Simulation summary

formula, space group, method, result
tetragonal SnAu, "I4/mmm, No. 139", r2SCAN meta-GGA, unit cell volume 185.8 Å³; number of formula units Z 4
CsNbSe3, Pm-3m, DFT-LDA, unit cell volume 129.0 Å³; number of atoms in the cell 5
trigonal HgAs2O6, "P-31m, No. 162", DFT (PBE), unit cell volume 108.8 Å³; number of formula units Z 1
orthorhombic Pd2IrTi3Ge2Si, "Amm2, No. 38", SevenNet-l3i5 (machine-learned potential), unit cell volume (Z = 2) 278.4 Å³
trigonal Sn2CuCo, "P-3m1, No. 164", PET-OMat-S (machine-learned potential), unit cell volume 72.39 Å³; number of formula units Z 1
hexagonal MgLiGe, "P-62m, No. 189", DFT (PBE), unit cell volume (9 atoms) 159.7 Å³; volume per atom 17.74 Å³
tetragonal Zn2BeNiS4, "I-42m, No. 121", r2SCAN meta-GGA, unit cell volume (16 atoms) 282.2 Å³
cubic GaAlRu4O8, "F-43m, No. 216", PET-OMat-S (machine-learned potential), unit cell volume 617.0 Å³; number of formula units Z 4
rhombohedral Nb2InC (niobium indium carbide), "R3m, No. 160", r2SCAN meta-GGA, unit cell volume (hexagonal axes) 189.3 Å³; number of atoms in the cell 12
tetragonal Pd3MnSr2Sb4, "P-4m2, No. 115", r2SCAN meta-GGA, unit cell volume (Z = 1) 237.7 Å³; volume per atom 23.77 Å³
orthorhombic Cs2SiAs2, "Ibam, No. 72", r²SCAN+rVV10, unit cell volume (Z = 4) 699.0 Å³
trigonal BiVBaO6, "P312, No. 149", MS-PBEl, unit cell volume (9 atoms) 145.7 Å³; volume per atom 16.19 Å³
hexagonal Zn5Sr, "P6/mmm, No. 191", r2SCAN meta-GGA, unit cell volume (6 atoms) 109.1 Å³
monoclinic NbTa2CN2, "Pm, No. 6", MACE-MPA-0 (machine-learned potential), unit cell volume (6 atoms) 70.08 Å³
orthorhombic VAg2Cs4PS8, "F222, No. 22", HSE06 hybrid DFT, unit cell volume (Z = 4) 2115 Å³
orthorhombic SnPt2Sc, "Cmcm, No. 63", r2SCAN meta-GGA, unit cell volume 297.4 Å³; number of atoms in the cell 16
cubic Pd (palladium), "Fm-3m, No. 225", EAM (force field), unit cell volume (4 atoms) 58.88 Å³
tetragonal YLa2Mg, "P4mm, No. 99", DFT-LDA, unit cell volume 117.0 Å³; number of atoms in the cell 4; volume per atom 29.26 Å³
monoclinic WSrBa2Se6, "C2/m, No. 12", HSE06 hybrid DFT, unit cell volume (Z = 2) 605.1 Å³
monoclinic SnIn2ZnN4, "Pm, No. 6", r2SCAN meta-GGA, unit cell volume 233.1 Å³; number of atoms in the cell 16
cubic NaCs2SbCl6, -, DFT (PBEsol), unit cell volume 1230 Å³; number of formula units Z 4
rhombohedral Pt5Mg3F24, "R-3, No. 148", r2SCAN meta-GGA, unit cell volume (hexagonal axes) 1204 Å³; number of atoms in the cell 96
rhombohedral Ga3InP2Sb2, "R3m, No. 160", DFT (PBEsol), unit cell volume (hexagonal axes) 612.4 Å³; number of formula units Z 3
orthorhombic In5P4Sb, "Imm2, No. 44", GFN1-xTB (tight binding), unit cell volume 556.5 Å³; number of atoms in the cell 20
tetragonal NiMg2CaO4, "P4/mmm, No. 123", DFT (PBE), unit cell volume 86.08 Å³; number of atoms in the cell 8
tetragonal Ga2Cu2PdIrTi2, "P-4m2, No. 115", r2SCAN meta-GGA, unit cell volume 112.5 Å³; number of atoms in the cell 8
Li3SbS4, I-43m, PET-MAD-S 1.6 (machine-learned potential), unit cell volume (16 atoms) 317.1 Å³
monoclinic Pt4SrAs6, "C2/c, No. 15", r2SCAN meta-GGA, unit cell volume (Z = 4) 871.2 Å³; volume per atom 19.80 Å³
Sc3SbSe3Te3, Cm, SevenNet-l3i5 (machine-learned potential), unit cell volume (Z = 2) 618.3 Å³
Ta2W3Ti2, R-3m, PET-OMat-S (machine-learned potential), unit cell volume (hexagonal axes) 352.1 Å³; number of formula units Z 3; volume per atom 16.77 Å³
CdTi2O5, Cmcm, r²SCAN+rVV10, unit cell volume 394.6 Å³; number of atoms in the cell 32
monoclinic GaBi3S3TeSe2, "Pm, No. 6", r²SCAN+rVV10, unit cell volume 281.0 Å³; number of atoms in the cell 10; volume per atom 28.10 Å³